Computed values

BeSSe₂Zn₂ in Imm2 by GGA-PBEsol → static dielectric constant 9.3
amorphous Si-B-O-N (cation ratio Si:B = 79:21, N/(N+O) = 0.43) by r2SCAN with HSE06's shift (remark: a learned potential made the glass) → calculated Eg (Tauc) 5.27 eV, refractive index at 633 nm 1.693
K₃NaOs₂O₉ (potassium sodium osmium oxide) in P6₃/mmc, Mössbauer signal from 189Os nuclei by r²SCAN → Os Mössbauer isomer shift with respect to the ¹⁸⁹Ir source -1.98 mm/s
Cu-Zn compound Cu₂Zn₇ in P-31m by r²SCAN → mean net atomic charge of Cu from Bader analysis -0.14 e, mean net atomic charge of Zn from Bader analysis 0.04 e